According to r2SCAN with HSE06 band edges, Al on Ti's site in TiSiO4 [F-43m] (in the growth that favours it most) (remark: further charges may be stable) has a formation energy in the -1 charge state with the Fermi level at the valence band maximum of 3.24 eV. According to r2SCAN+rVV10 with HSE06 band edges, In on Al's site in Cu2InAlTe4 [I-42m] (in the growth that favours it most) has a formation energy in the 0 charge state with the Fermi level at the valence band maximum of 0.06 eV. According to r2SCAN with HSE06 band edges, H(i) in barium hexafluorohafnate [Cmme, orthorhombic] (in the growth that favours it most) has a formation energy in the +1 charge state with the Fermi level at the valence band maximum of -3.62 eV, a formation energy in the 0 charge state with the Fermi level at the valence band maximum of 3.18 eV and a formation energy in the -1 charge state with the Fermi level at the valence band maximum of 8.80 eV. At the r2SCAN with HSE06 band edges level, P vacancy in ZnInPS [R3m] (in the growth that favours it most) (remark: further charges may be stable) shows a formation energy in the +3 charge state with the Fermi level at the valence band maximum of 1.07 eV, a formation energy in the +2 charge state with the Fermi level at the valence band maximum of 1.13 eV, a formation energy in the +1 charge state with the Fermi level at the valence band maximum of 0.71 eV, a formation energy in the 0 charge state with the Fermi level at the valence band maximum of 1.59 eV and a formation energy in the -1 charge state with the Fermi level at the valence band maximum of 2.90 eV. According to r2SCAN with HSE06 band edges, Ar(i) in anatase (titanium dioxide) (in the growth that favours it most) has a formation energy in the +1 charge state with the Fermi level at the valence band maximum of 4.50 eV and a formation energy in the 0 charge state with the Fermi level at the valence band maximum of 5.85 eV. According to r2SCAN+rVV10 with HSE06 band edges, V(Si) in Ba13Sn8Si6As22 [I-42m, tetragonal] (site 4d at 0 0.5 0.25, in the growth that favours it most) (remark: further charges may be stable) has a formation energy in the +2 charge state with the Fermi level at the valence band maximum of 0.80 eV, a formation energy in the +1 charge state with the Fermi level at the valence band maximum of 1.19 eV, a formation energy in the 0 charge state with the Fermi level at the valence band maximum of 1.93 eV, a formation energy in the -1 charge state with the Fermi level at the valence band maximum of 2.90 eV, a formation energy in the -2 charge state with the Fermi level at the valence band maximum of 3.37 eV and a formation energy in the -4 charge state with the Fermi level at the valence band maximum of 4.88 eV. According to r2SCAN with HSE06 band edges, V(Ge) in ordered Ge0.1875Si0.8125 [P1, triclinic] (site 1a at 0.5 0.82 0.06, in the growth that favours it most) (remark: further charges may be stable) has a formation energy in the 0 charge state with the Fermi level at the valence band maximum of 3.68 eV, a formation energy in the -1 charge state with the Fermi level at the valence band maximum of 4.41 eV, a formation energy in the -2 charge state with the Fermi level at the valence band maximum of 5.52 eV and a formation energy in the -3 charge state with the Fermi level at the valence band maximum of 7.09 eV. At the r2SCAN+rVV10 with HSE06 band edges level, As(i) in K2GeAs2 [Ibam, orthorhombic] (in the growth that favours it most) shows a formation energy in the +3 charge state with the Fermi level at the valence band maximum of 1.73 eV, a formation energy in the +2 charge state with the Fermi level at the valence band maximum of 1.25 eV, a formation energy in the +1 charge state with the Fermi level at the valence band maximum of 0.90 eV, a formation energy in the 0 charge state with the Fermi level at the valence band maximum of 1.05 eV and a formation energy in the -1 charge state with the Fermi level at the valence band maximum of 1.91 eV. At the r2SCAN+rVV10 with HSE06 band edges level, Sn(Mg) in chalcopyrite MgSnAs2 (in the growth that favours it most) shows a formation energy in the +2 charge state with the Fermi level at the valence band maximum of -0.90 eV, a formation energy in the +1 charge state with the Fermi level at the valence band maximum of 0.14 eV, a formation energy in the 0 charge state with the Fermi level at the valence band maximum of 1.40 eV, a formation energy in the -1 charge state with the Fermi level at the valence band maximum of 3.27 eV and a formation energy in the -2 charge state with the Fermi level at the valence band maximum of 4.76 eV. At the r2SCAN with HSE06 band edges level, Br(O) in K2(OH)Br [P21/m, monoclinic] (in the growth that favours it most) shows a formation energy in the 0 charge state with the Fermi level at the valence band maximum of 3.88 eV and a formation energy in the -1 charge state with the Fermi level at the valence band maximum of 7.62 eV. At the r2SCAN+rVV10 with HSE06 band edges level, Cl(Se) in La10Se19 [P42/n, tetragonal] (site 2a at 0.25 0.25 0.25, in the growth that favours it most) shows a formation energy in the +1 charge state with the Fermi level at the valence band maximum of -0.25 eV and a formation energy in the 0 charge state with the Fermi level at the valence band maximum of 0.79 eV. At the r2SCAN with HSE06 band edges level, C on O's site in AgCoO2 [P63/mmc] (site 4f at 1/3 2/3 0.16, in the growth that favours it most) (remark: further charges may be stable) shows a formation energy in the 0 charge state with the Fermi level at the valence band maximum of 5.85 eV, a formation energy in the -1 charge state with the Fermi level at the valence band maximum of 7.56 eV and a formation energy in the -2 charge state with the Fermi level at the valence band maximum of 9.87 eV. At the r2SCAN+rVV10 with HSE06 band edges level, Te(S) in molybdenite (molybdenum disulfide) [P63/mmc, hexagonal] (in the growth that favours it most) shows a formation energy in the 0 charge state with the Fermi level at the valence band maximum of 0.22 eV. According to r2SCAN with HSE06 band edges, H(i) in high-temperature barium metasilicate (in the growth that favours it most) has a formation energy in the +1 charge state with the Fermi level at the valence band maximum of -2.27 eV and a formation energy in the -1 charge state with the Fermi level at the valence band maximum of 6.31 eV. According to r2SCAN with HSE06 band edges, Sb(Sn) in HfSnSi2O7 [C2, monoclinic] (in the growth that favours it most) (remark: further charges may be stable) has a formation energy in the +1 charge state with the Fermi level at the valence band maximum of -1.07 eV. According to r2SCAN with HSE06 band edges, V(S) in bismuth oxysulfide [Pnnm, orthorhombic] (in the growth that favours it most) (remark: further charges may be stable) has a formation energy in the +2 charge state with the Fermi level at the valence band maximum of -1.98 eV, a formation energy in the +1 charge state with the Fermi level at the valence band maximum of -0.41 eV and a formation energy in the 0 charge state with the Fermi level at the valence band maximum of 1.17 eV.